{"compound": "Fe7P4", "space_group": "P-6m2", "method": "r²SCAN", "E_hull [meV atom⁻¹]": 98, "E_coh [eV/atom]": 4.45, "density of states at the Fermi level [per eV per atom]": 0.38, "γ_bare [mJ/(mol K²)]": 10.0, "mass per unit volume [g/cm^3]": 6.72}
{"compound": "Ga9Ru5Ca2", "space_group": "I4/mmm", "method": "r²SCAN", "E_hull [meV atom⁻¹]": 0.0, "E_coh [eV/atom]": 4.30, "density of states at the Fermi level [per eV per atom]": 0.25, "γ_bare [mJ/(mol K²)]": 9.6, "mass per unit volume [g/cm^3]": 7.99}
{"compound": "Mo3NbTi2", "space_group": "Cmmm", "method": "r²SCAN", "E_hull [meV atom⁻¹]": 73, "E_coh [eV/atom]": 5.50, "density of states at the Fermi level [per eV per atom]": 1.38, "γ_bare [mJ/(mol K²)]": 19.56, "mass per unit volume [g/cm^3]": 8.22}
{"compound": "CmCr2B6", "space_group": "Immm", "method": "r²SCAN", "E_hull [meV atom⁻¹]": 0.0, "E_coh [eV/atom]": 5.85, "density of states at the Fermi level [per eV per atom]": 0.33, "γ_bare [×10⁻⁴ k_B/K per atom]": 0.94, "mass per unit volume [g/cm^3]": 8.35, "total magnetic moment [μB per formula unit]": 5.69}
{"compound": "CuPt6Rh5", "space_group": "Immm", "method": "r²SCAN", "E_hull [meV atom⁻¹]": 23, "E_coh [eV/atom]": 5.47, "density of states at the Fermi level [per eV per atom]": 1.33, "γ_bare [mJ/(mol K²)]": 37.6, "mass per unit volume [g/cm^3]": 16.79, "spin-orbit-corrected formation energy per atom [eV/atom]": -0.046}
{"compound": "RhCo2Nb", "space_group": "P4/mmm", "method": "r²SCAN", "E_hull [meV atom⁻¹]": 42, "E_coh [eV/atom]": 5.53, "density of states at the Fermi level [per eV per atom]": 0.65, "γ_bare [mJ/(mol K²)]": 6.12, "mass per unit volume [g/cm^3]": 10.02}
{"compound": "Eu2Cl5", "space_group": "C2/c", "method": "r²SCAN+rVV10", "E_hull [meV atom⁻¹]": 0.0, "E_coh [eV/atom]": 4.33, "density of states at the Fermi level [per eV per atom]": 1.48, "γ_bare [mJ/(mol K²)]": 24.36, "mass per unit volume [g/cm^3]": 4.57}
{"compound": "Sn2PdMgSr", "space_group": "I-4m2", "method": "r²SCAN", "E_hull [meV atom⁻¹]": 58, "E_coh [eV/atom]": 3.43, "density of states at the Fermi level [per eV per atom]": 0.39, "γ_bare [mJ/(mol K²)]": 4.60, "mass per unit volume [g/cm^3]": 6.05, "spin-orbit-corrected formation energy per atom [eV/atom]": -0.601}
{"compound": "FeMo3V3", "space_group": "P21/m", "method": "r²SCAN", "E_hull [meV atom⁻¹]": 102, "E_coh [eV/atom]": 5.11, "density of states at the Fermi level [per eV per atom]": 0.82, "γ_bare [mJ/(mol K²)]": 13.58, "mass per unit volume [g/cm^3]": 8.37}
{"compound": "Sn3Sr2", "space_group": "Immm", "method": "r²SCAN", "E_hull [meV atom⁻¹]": 81, "E_coh [eV/atom]": 3.27, "density of states at the Fermi level [per eV per atom]": 0.47, "γ_bare [mJ/(mol K²)]": 5.50, "mass per unit volume [g/cm^3]": 5.38, "spin-orbit-corrected formation energy per atom [eV/atom]": -0.603}
{"compound": "Al3Ta4Y2C3", "space_group": "C2/c", "method": "r²SCAN", "E_hull [meV atom⁻¹]": 0.0, "E_coh [eV/atom]": 6.80, "density of states at the Fermi level [per eV per atom]": 0.43, "γ_bare [mJ/(mol K²)]": 12.0, "mass per unit volume [g/cm^3]": 8.83, "spin-orbit-corrected formation energy per atom [eV/atom]": -0.657}
{"compound": "In9Mg2Ca", "space_group": "P4/mmm", "method": "r²SCAN", "E_hull [meV atom⁻¹]": 26, "E_coh [eV/atom]": 2.44, "density of states at the Fermi level [per eV per atom]": 0.42, "γ_bare [mJ/(mol K²)]": 12.0, "mass per unit volume [g/cm^3]": 6.27}
{"compound": "Ir2TbB2", "space_group": "Fddd", "method": "r²SCAN", "remark": "4f levels left out", "E_hull [meV atom⁻¹]": 0.0, "density of states at the Fermi level [per eV per atom]": 0.41, "γ_bare [mJ/(mol K²)]": 4.85, "mass per unit volume [g/cm^3]": 12.88, "spin-orbit-corrected formation energy per atom [eV/atom]": -0.838}
{"compound": "Ni5Ga3", "space_group": "Cmmm", "method": "r²SCAN", "E_hull [meV atom⁻¹]": 0.0, "E_coh [eV/atom]": 4.33, "density of states at the Fermi level [per eV per atom]": 0.48, "γ_bare [mJ/(mol K²)]": 9.12, "mass per unit volume [g/cm^3]": 9.08}
{"compound": "Sr10As4O3", "space_group": "I4/mmm", "method": "r²SCAN+rVV10", "E_hull [meV atom⁻¹]": 131, "E_coh [eV/atom]": 4.14, "density of states at the Fermi level [per eV per atom]": 0.36, "γ_bare [mJ/(mol K²)]": 14.6, "mass per unit volume [g/cm^3]": 4.65}
{"compound": "TaSnYb2O6", "space_group": "C2/m", "method": "r²SCAN", "E_hull [meV atom⁻¹]": 230, "E_coh [eV/atom]": 6.04, "density of states at the Fermi level [per eV per atom]": 1.07, "γ_bare [mJ/(mol K²)]": 25.1, "mass per unit volume [g/cm^3]": 8.60, "spin-orbit-corrected formation energy per atom [eV/atom]": -2.822}